According to r²SCAN, Zr2Fe3Ni in P-43m has a mean energy of a set of vacancies of 2.19 eV.